DFT results

We ran BEEF-vdW on FeCu4S5 (space group I-4) and found that its volume of the unit cell is 364.0 Å³, its number of formula units Z is 2 and its volume per atom is 18.20 Å³. We ran DFT-PBEsol on NaFe2As2 (space group I4/mmm) and found that its volume of the conventional unit cell is 158.3 Å³ and its number of atoms in the cell is 10. We ran DFT-r2SCAN on LiMg2Ga3 (space group Cmmm) and found that its unit-cell volume is 207.8 Å³, its number of atoms in the cell is 12 and its volume per atom is 17.32 Å³. We ran vdW-DF3-opt2 on Ba2ZrSe4 (space group I4/mmm) and found that its cell volume V (Z = 2) is 434.3 Å³.